Computed values

When FeCoIr in No. 107 is calculated with DFT-r2SCAN, the reflectance (λ = 450 nm) is 49 %, the reflectance (λ = 550 nm) is 54 %, the reflectance (λ = 633 nm) is 58 % and the reflectance (λ = 650 nm) is 58 %.
We ran DFT-PBEsol on Ti3Co2Ga in P4/mmm and found that its enthalpy of formation is -0.43 eV/atom.